Simulation summary

Formula	Symmetry	Functional	Result
CoInTeO6	P312	GW (G0W0@r2SCAN)	renormalisation factor Z at the valence-band maximum 0.70; quasiparticle weight at the conduction band minimum 0.81
YbHCl	P4/nmm, No. 129	GW (G0W0@r2SCAN)	renormalisation factor Z at the valence-band maximum 0.47; quasiparticle weight at the conduction band minimum 0.72
Sr$_{2}$Cu$_{2}$HfS$_{5}$	C2/m, No. 12	GW (G0W0@r2SCAN)	renormalisation factor Z at the valence-band maximum 0.72; quasiparticle weight at the conduction band minimum 0.76
Cu2InGaSe4	I-42m	GW (G0W0@HSE06)	renormalisation factor Z at the valence-band maximum 0.74; quasiparticle weight at the conduction band minimum 0.79
Cu$_{3}$NbTeSe$_{3}$	R3m, No. 160	GW (G0W0@r2SCAN)	renormalisation factor Z at the valence-band maximum 0.73; quasiparticle weight at the conduction band minimum 0.74
La$_{2}$HfO$_{5}$	C2/c, No. 15	GW (G0W0@r2SCAN)	renormalisation factor Z at the valence-band maximum 0.77; quasiparticle weight at the conduction band minimum 0.82
copper hydroxyfluoride (Cu(OH)F)	P2$_{1}$/c, No. 14	GW (G0W0@r2SCAN)	renormalisation factor Z at the valence-band maximum 0.69; quasiparticle weight at the conduction band minimum 0.66
Ga$_{7}$BN$_{8}$	Cm, No. 8	GW (G0W0@r2SCAN)	renormalisation factor Z at the valence-band maximum 0.79; quasiparticle weight at the conduction band minimum 0.82; theoretical band gap with SOC 3.69 eV